Q: What does PET-OMat, harmonic, on a structure that the potential relaxed and DFT didn't give for Ba₇Fe₂O₁₀ (I4/mmm)?
A: The MLIP ratio of the top to the bottom of the first phonon gap (1 if gapless) is 1.14, the zero-point vibrational energy (ZPVE) from a machine-learning interatomic potential is 38.7 meV/atom and the vibrational entropy at 298 K by a learned potential is 597 J/(mol K).

Q: What does a learned potential, harmonic, on a structure that the potential relaxed and DFT didn't give for TaRhGe (Pnma) (element: Ge)?
A: The MLIP ratio of the top to the bottom of the first phonon gap (1 if gapless) is 1.08, the zero-point vibrational energy (ZPVE) from a machine-learning interatomic potential is 33.1 meV/atom, the vibrational entropy at 298 K by a learned potential is 96.0 J/(mol K), the Ge-projected average phonon frequency ⟨ω⟩ (ML potential) is 230 cm-1 and the 1D u_rms (Ge, 298 K, ML potential) is 0.062 angstrom.

Task: estimate the PET-MAD, harmonic (on a structure that the potential relaxed and DFT didn't) result for CaGa₂Al₂ (I4/mmm) (element: Ca).
Answer: MLIP ratio of the top to the bottom of the first phonon gap (1 if gapless) 1, zero-point vibrational energy (ZPVE) from a machine-learning interatomic potential 34.3 meV/atom, vibrational entropy at 298 K by a learned potential 157.0 J/(mol K), harmonic phonon heat capacity at 298 K calculated with a machine-learned potential 115.5 J/(mol K), Ca-projected average phonon frequency ⟨ω⟩ (ML potential) 142 cm-1 and 1D u_rms (Ca, 298 K, ML potential) 0.108 angstrom

Q: What does a learned potential, harmonic, on a structure that the potential relaxed and DFT didn't give for CaAg₂Ge₂ (I4/mmm) (element: Ca)?
A: The MLIP ratio of the top to the bottom of the first phonon gap (1 if gapless) is 1.34, the zero-point vibrational energy (ZPVE) from a machine-learning interatomic potential is 24.3 meV/atom, the vibrational entropy at 298 K by a learned potential is 197.0 J/(mol K), the Ca-projected average phonon frequency ⟨ω⟩ (ML potential) is 144 cm-1 and the 1D u_rms (Ca, 298 K, ML potential) is 0.107 angstrom.

Task: estimate the PET-MAD, harmonic (on a structure that the potential relaxed and DFT didn't) result for Ag₂PtBr₆ (P3̄) (element: Br).
Answer: MLIP ratio of the top to the bottom of the first phonon gap (1 if gapless) 1.19, zero-point vibrational energy (ZPVE) from a machine-learning interatomic potential 19.5 meV/atom, vibrational entropy at 298 K by a learned potential 433.8 J/(mol K), harmonic phonon heat capacity at 298 K calculated with a machine-learned potential 217.8 J/(mol K), Br-projected average phonon frequency ⟨ω⟩ (ML potential) 114 cm-1 and 1D u_rms (Br, 298 K, ML potential) 0.211 angstrom

Task: estimate the PET-OMat, harmonic (on a structure that the potential relaxed and DFT didn't) result for Ni3UO6 (C2/m).
Answer: MLIP ratio of the top to the bottom of the first phonon gap (1 if gapless) 1, zero-point vibrational energy (ZPVE) from a machine-learning interatomic potential 60.0 meV/atom, vibrational entropy at 298 K by a learned potential 203 J/(mol K) and harmonic phonon heat capacity at 298 K calculated with a machine-learned potential 200 J/(mol K)

Q: What does PET-OMat, harmonic, on a structure that the potential relaxed and DFT didn't give for Ba₃Fe₂TeO₉ (P3̄m1) (element: Fe)?
A: The MLIP ratio of the top to the bottom of the first phonon gap (1 if gapless) is 1.02, the zero-point vibrational energy (ZPVE) from a machine-learning interatomic potential is 52.4 meV/atom, the vibrational entropy at 298 K by a learned potential is 362 J/(mol K), the Fe-projected average phonon frequency ⟨ω⟩ (ML potential) is 212 cm-1, the mean force constant of Fe from a machine-learned potential is 178 N/m and the 1D u_rms (Fe, 0 K, ML potential) is 0.042 angstrom.

Q: What does a learned potential, harmonic, on a structure that the potential relaxed and DFT didn't give for Ca₂La₂Cu₄O₉ (C2/m)?
A: The MLIP ratio of the top to the bottom of the first phonon gap (1 if gapless) is 1, the zero-point vibrational energy (ZPVE) from a machine-learning interatomic potential is 55.5 meV/atom and the vibrational entropy at 298 K by a learned potential is 371 J/(mol K).

Q: What does a learned potential, harmonic, on a structure that the potential relaxed and DFT didn't give for BaSnCl₄ (Amm2)?
A: The MLIP ratio of the top to the bottom of the first phonon gap (1 if gapless) is 1, the zero-point vibrational energy (ZPVE) from a machine-learning interatomic potential is 22.8 meV/atom and the vibrational entropy at 298 K by a learned potential is 249.6 J/(mol K).

Q: What does a learned potential, harmonic, on a structure that the potential relaxed and DFT didn't give for Cs₂KIrCl₆ (Fm3̄m) (element: Cs)?
A: The MLIP ratio of the top to the bottom of the first phonon gap (1 if gapless) is 1.71, the zero-point vibrational energy (ZPVE) from a machine-learning interatomic potential is 26.9 meV/atom, the vibrational entropy at 298 K by a learned potential is 421 J/(mol K), the Cs-projected average phonon frequency ⟨ω⟩ (ML potential) is 46 cm-1 and the 1D u_rms (Cs, 298 K, ML potential) is 0.176 angstrom.

Task: estimate the a learned potential, harmonic, on a structure that the potential relaxed and DFT didn't result for Y₄HgTe₃ (Pm3̄m).
Answer: MLIP ratio of the top to the bottom of the first phonon gap (1 if gapless) 1, zero-point vibrational energy (ZPVE) from a machine-learning interatomic potential 21.7 meV/atom and vibrational entropy at 298 K by a learned potential 336.8 J/(mol K)

Q: What does PET-MAD, harmonic (on a structure that the potential relaxed and DFT didn't) give for Li₃W₂N₄ (R3̄m)?
A: The MLIP ratio of the top to the bottom of the first phonon gap (1 if gapless) is 1, the zero-point vibrational energy (ZPVE) from a machine-learning interatomic potential is 81.3 meV/atom, the vibrational entropy at 298 K by a learned potential is 125.1 J/(mol K) and the harmonic phonon heat capacity at 298 K calculated with a machine-learned potential is 153.9 J/(mol K).

Task: estimate the a learned potential, harmonic, on a structure that the potential relaxed and DFT didn't result for Na₃CuC₄ (R3m).
Answer: MLIP ratio of the top to the bottom of the first phonon gap (1 if gapless) 1.04, zero-point vibrational energy (ZPVE) from a machine-learning interatomic potential 67.0 meV/atom and vibrational entropy at 298 K by a learned potential 227.2 J/(mol K)

Task: estimate the a learned potential, harmonic, on a structure that the potential relaxed and DFT didn't result for NaHg₂AlBr₆ (P1).
Answer: MLIP ratio of the top to the bottom of the first phonon gap (1 if gapless) 1.09, zero-point vibrational energy (ZPVE) from a machine-learning interatomic potential 22.7 meV/atom and vibrational entropy at 298 K by a learned potential 485 J/(mol K)

Task: estimate the PET-MAD, harmonic, on a structure that the potential relaxed and DFT didn't result for ThCl₂F₂ (C2/m).
Answer: MLIP ratio of the top to the bottom of the first phonon gap (1 if gapless) 1, zero-point vibrational energy (ZPVE) from a machine-learning interatomic potential 38.1 meV/atom and vibrational entropy at 298 K by a learned potential 155.5 J/(mol K)

Q: What does PET-OMAD, harmonic (on a structure that the potential relaxed and DFT didn't) give for Ru2Ge (Cmcm) (element: Ge)?
A: The MLIP ratio of the top to the bottom of the first phonon gap (1 if gapless) is 1, the zero-point vibrational energy (ZPVE) from a machine-learning interatomic potential is 30.1 meV/atom, the vibrational entropy at 298 K by a learned potential is 101.4 J/(mol K), the harmonic phonon heat capacity at 298 K calculated with a machine-learned potential is 70.8 J/(mol K), the Ge-projected average phonon frequency ⟨ω⟩ (ML potential) is 172 cm-1 and the 1D u_rms (Ge, 298 K, ML potential) is 0.075 angstrom.

Q: What does a learned potential, harmonic, on a structure that the potential relaxed and DFT didn't give for CaMgGe (Pnma) (element: Ge)?
A: The MLIP ratio of the top to the bottom of the first phonon gap (1 if gapless) is 1, the zero-point vibrational energy (ZPVE) from a machine-learning interatomic potential is 32.2 meV/atom, the vibrational entropy at 298 K by a learned potential is 95.4 J/(mol K), the Ge-projected average phonon frequency ⟨ω⟩ (ML potential) is 136 cm-1 and the 1D u_rms (Ge, 298 K, ML potential) is 0.088 angstrom.

Q: What does a learned potential, harmonic, on a structure that the potential relaxed and DFT didn't give for RbK2LiS2O8 (P-3m1) (element: Li)?
A: The MLIP ratio of the top to the bottom of the first phonon gap (1 if gapless) is 1.44, the zero-point vibrational energy (ZPVE) from a machine-learning interatomic potential is 79.1 meV/atom, the vibrational entropy at 298 K by a learned potential is 329 J/(mol K) and the Li-projected average phonon frequency ⟨ω⟩ (ML potential) is 198 cm-1.

Task: estimate the a learned potential, harmonic, on a structure that the potential relaxed and DFT didn't result for CuTe₂ (Pnnm).
Answer: MLIP ratio of the top to the bottom of the first phonon gap (1 if gapless) 1.1, zero-point vibrational energy (ZPVE) from a machine-learning interatomic potential 18.8 meV/atom and vibrational entropy at 298 K by a learned potential 137.1 J/(mol K)

Q: What does a learned potential, harmonic, on a structure that the potential relaxed and DFT didn't give for LiMnGeF₇ (C2)?
A: The MLIP ratio of the top to the bottom of the first phonon gap (1 if gapless) is 1.07, the zero-point vibrational energy (ZPVE) from a machine-learning interatomic potential is 60.1 meV/atom and the vibrational entropy at 298 K by a learned potential is 213 J/(mol K).

Q: What does a learned potential, harmonic, on a structure that the potential relaxed and DFT didn't give for Li₃Al₃Se₄S₂ (Pna2₁)?
A: The MLIP ratio of the top to the bottom of the first phonon gap (1 if gapless) is 1.11, the zero-point vibrational energy (ZPVE) from a machine-learning interatomic potential is 47.5 meV/atom and the vibrational entropy at 298 K by a learned potential is 317 J/(mol K).

Task: estimate the a learned potential, harmonic, on a structure that the potential relaxed and DFT didn't result for Na₆Mn₅Te₈ (C2).
Answer: MLIP ratio of the top to the bottom of the first phonon gap (1 if gapless) 1, zero-point vibrational energy (ZPVE) from a machine-learning interatomic potential 21.4 meV/atom and vibrational entropy at 298 K by a learned potential 844 J/(mol K)

Measurements on MoO3 (orthorhombic, Pnma) find a standard entropy of 77.7 J/(mol K) (298 K).
Task: estimate the PET-MAD, harmonic, on a structure that the potential relaxed and DFT didn't result for MoO₃ (P1̄).
Answer: MLIP ratio of the top to the bottom of the first phonon gap (1 if gapless) 1.06, zero-point vibrational energy (ZPVE) from a machine-learning interatomic potential 73.1 meV/atom and vibrational entropy at 298 K by a learned potential 80.0 J/(mol K)

Task: estimate the a learned potential, harmonic, on a structure that the potential relaxed and DFT didn't result for Sc₂Ir₅GaSi₂ (P4/mbm) (element: Sc).
Answer: MLIP ratio of the top to the bottom of the first phonon gap (1 if gapless) 1.11, zero-point vibrational energy (ZPVE) from a machine-learning interatomic potential 37.2 meV/atom, vibrational entropy at 298 K by a learned potential 318 J/(mol K), Sc-projected average phonon frequency ⟨ω⟩ (ML potential) 215 cm-1 and 1D u_rms (Sc, 298 K, ML potential) 0.077 angstrom

Q: What does PET-MAD, harmonic (on a structure that the potential relaxed and DFT didn't) give for NaTaO₃ (Im3̄)?
A: The MLIP ratio of the top to the bottom of the first phonon gap (1 if gapless) is 1.1, the zero-point vibrational energy (ZPVE) from a machine-learning interatomic potential is 57.4 meV/atom, the vibrational entropy at 298 K by a learned potential is 118.5 J/(mol K) and the harmonic phonon heat capacity at 298 K calculated with a machine-learned potential is 101.0 J/(mol K).

Task: estimate the PET-OMat, harmonic (on a structure that the potential relaxed and DFT didn't) result for TiFeH₃ (Cmcm) (element: H).
Answer: MLIP ratio of the top to the bottom of the first phonon gap (1 if gapless) 2.26, zero-point vibrational energy (ZPVE) from a machine-learning interatomic potential 140.3 meV/atom, vibrational entropy at 298 K by a learned potential 62.5 J/(mol K), harmonic phonon heat capacity at 298 K calculated with a machine-learned potential 61.0 J/(mol K), H-projected average phonon frequency ⟨ω⟩ (ML potential) 1123 cm-1 and 1D u_rms (H, 298 K, ML potential) 0.141 angstrom

Task: estimate the PET-MAD, harmonic (on a structure that the potential relaxed and DFT didn't) result for Li3PdGe (P63mc).
Answer: MLIP ratio of the top to the bottom of the first phonon gap (1 if gapless) 1.05, zero-point vibrational energy (ZPVE) from a machine-learning interatomic potential 43.8 meV/atom, vibrational entropy at 298 K by a learned potential 146.0 J/(mol K) and harmonic phonon heat capacity at 298 K calculated with a machine-learned potential 109.5 J/(mol K)

Task: estimate the PET-MAD, harmonic (on a structure that the potential relaxed and DFT didn't) result for LaPt₂Au₃ (P6/mmm) (element: La).
Answer: MLIP ratio of the top to the bottom of the first phonon gap (1 if gapless) 1, zero-point vibrational energy (ZPVE) from a machine-learning interatomic potential 17.2 meV/atom, vibrational entropy at 298 K by a learned potential 292.8 J/(mol K), harmonic phonon heat capacity at 298 K calculated with a machine-learned potential 146.4 J/(mol K), La-projected average phonon frequency ⟨ω⟩ (ML potential) 73 cm-1 and 1D u_rms (La, 298 K, ML potential) 0.111 angstrom

Q: What does PET-OMAD, harmonic (on a structure that the potential relaxed and DFT didn't) give for BaIn₂Te₄ (I4̄) (element: Ba)?
A: The MLIP ratio of the top to the bottom of the first phonon gap (1 if gapless) is 1.11, the zero-point vibrational energy (ZPVE) from a machine-learning interatomic potential is 16.9 meV/atom, the vibrational entropy at 298 K by a learned potential is 354.2 J/(mol K), the harmonic phonon heat capacity at 298 K calculated with a machine-learned potential is 170.8 J/(mol K) and the Ba-projected average phonon frequency ⟨ω⟩ (ML potential) is 70 cm-1.

Task: estimate the a learned potential, harmonic, on a structure that the potential relaxed and DFT didn't result for BaNiGeN (P4/nmm) (element: N).
Answer: MLIP ratio of the top to the bottom of the first phonon gap (1 if gapless) 1.84, zero-point vibrational energy (ZPVE) from a machine-learning interatomic potential 38.4 meV/atom, vibrational entropy at 298 K by a learned potential 127.2 J/(mol K), N-projected average phonon frequency ⟨ω⟩ (ML potential) 374 cm-1 and 1D u_rms (N, 298 K, ML potential) 0.101 angstrom

Experiment gives Li2WO4 (hexagonal, R-3) a standard entropy of 113 J/(mol K) (298 K).
Task: estimate the a learned potential, harmonic, on a structure that the potential relaxed and DFT didn't result for Li₂WO₄ (C2/c).
Answer: MLIP ratio of the top to the bottom of the first phonon gap (1 if gapless) 1.07, zero-point vibrational energy (ZPVE) from a machine-learning interatomic potential 74.6 meV/atom and vibrational entropy at 298 K by a learned potential 121.8 J/(mol K)

Task: estimate the PET-MAD, harmonic (on a structure that the potential relaxed and DFT didn't) result for LaPd₃Pt₂ (P6/mmm) (element: La).
Answer: MLIP ratio of the top to the bottom of the first phonon gap (1 if gapless) 1.05, zero-point vibrational energy (ZPVE) from a machine-learning interatomic potential 21.5 meV/atom, vibrational entropy at 298 K by a learned potential 259.2 J/(mol K), harmonic phonon heat capacity at 298 K calculated with a machine-learned potential 145.2 J/(mol K) and La-projected average phonon frequency ⟨ω⟩ (ML potential) 86 cm-1